Within r2SCAN+rVV10, HfTe5 (Cmcm) is found to have a volume of the conventional unit cell (24 atoms) of 807.1 Å³ and a volume per atom of 33.63 Å³.

Within r2SCAN, Sn2CdZnCu4S8 (C2) is found to have a unit cell volume of 656.1 Å³ and a number of formula units Z of 2.

GaMg3N (Pm-3m) was studied in r2SCAN, where its unit cell volume (5 atoms) equals 76.83 Å³.

Within r2SCAN, SnPb2S2I2 (C2/m) is found to have a unit cell volume (14 atoms) of 485.8 Å³ and a volume per atom of 34.70 Å³.